First-principles data

Formula  Symmetry  Theory  Result
Sn$_{4}$Pt$_{3}$Sr$_{2}$Ge  P$\bar{4}$m2  r²SCAN  states at the Fermi level per eV per atom of its element (Sr 4d) 0.36; states at the Fermi level per eV per atom of its element (Pt 5d) 0.20; states at the Fermi level per eV per atom of its element (Sn 5s) 0.049; states at the Fermi level per eV per atom of its element (Sn 5p) 0.38; states at the Fermi level per eV per atom of its element (Ge 4s) 0.056; states at the Fermi level per eV per atom of its element (Ge 4p) 0.24
Zn$_{2}$Y$_{5}$Te$_{2}$  Cmce  r²SCAN+rVV10  states at the Fermi level per eV per atom of its element (Y 4d) 0.96; states at the Fermi level per eV per atom of its element (Zn 3d) 0.021; states at the Fermi level per eV per atom of its element (Te 5s) 0.012; states at the Fermi level per eV per atom of its element (Te 5p) 0.038
Ir$_{3}$RuLa$_{2}$Si$_{4}$  P$\bar{4}$m2  r²SCAN  states at the Fermi level per eV per atom of its element (La 5d) 0.43; states at the Fermi level per eV per atom of its element (La 4f) 0.063; states at the Fermi level per eV per atom of its element (Ru 4d) 0.38; states at the Fermi level per eV per atom of its element (Ir 5d) 0.18; states at the Fermi level per eV per atom of its element (Si 3p) 0.14
Pr$_{5}$GeSi$_{2}$  I4/mcm  r²SCAN  states at the Fermi level per eV per atom of its element (Pr 5d) 0.83; states at the Fermi level per eV per atom of its element (Ge 4s) 0.020; states at the Fermi level per eV per atom of its element (Ge 4p) 0.17; states at the Fermi level per eV per atom of its element (Si 3p) 0.14
Sc6Sb2Te3Se  C2/m  r²SCAN  states at the Fermi level per eV per atom of its element (Sc 3d) 0.85; states at the Fermi level per eV per atom of its element (Sb 5s) 0.005; states at the Fermi level per eV per atom of its element (Sb 5p) 0.050; states at the Fermi level per eV per atom of its element (Te 5s) 0.003; states at the Fermi level per eV per atom of its element (Te 5p) 0.057; states at the Fermi level per eV per atom of its element (Se 4p) 0.025
SnAlGa$_{6}$  P4/mmm  r²SCAN  states at the Fermi level per eV per atom of its element (Ga 4s) 0.11; states at the Fermi level per eV per atom of its element (Ga 4p) 0.25; states at the Fermi level per eV per atom of its element (Al 3p) 0.21; states at the Fermi level per eV per atom of its element (Sn 5s) 0.069; states at the Fermi level per eV per atom of its element (Sn 5p) 0.36
BaLaMg2Sn2  P-3m1  r²SCAN  states at the Fermi level per eV per atom of its element (Ba 5d) 0.66; states at the Fermi level per eV per atom of its element (La 5d) 1.44; states at the Fermi level per eV per atom of its element (La 4f) 0.089; states at the Fermi level per eV per atom of its element (Sn 5s) 0.013; states at the Fermi level per eV per atom of its element (Sn 5p) 0.20
Ti2MnCoIr2Ga2  P-4m2  r²SCAN  states at the Fermi level per eV per atom of its element (Ti 3d) 0.41; states at the Fermi level per eV per atom of its element (Mn 3d) 0.60; states at the Fermi level per eV per atom of its element (Co 3d) 0.16; states at the Fermi level per eV per atom of its element (Ir 5d) 0.18; states at the Fermi level per eV per atom of its element (Ga 4s) 0.016; states at the Fermi level per eV per atom of its element (Ga 4p) 0.13